CuF8Hg2Ni (P-1, #2) / r²SCAN+U / conventional cell volume: 157.6 Å³ / number of atoms in the cell: 12